First-principles data

PdNi2AgCu2 (space group Cmmm) by MACE-MPA-0 (machine-learned potential) => unit-cell volume (Z = 2) 189.9 Å³, volume per atom 15.83 Å³